DFT-r2SCAN run on Cs2CaCdI6 (P-3m1) finished: conventional cell volume (Z = 1) = 452.1 Å³
DFT-r2SCAN run on CdZn3Sb8O16 (P222) finished: cell volume = 451.6 Å³, number of formula units Z = 1, volume per atom = 16.13 Å³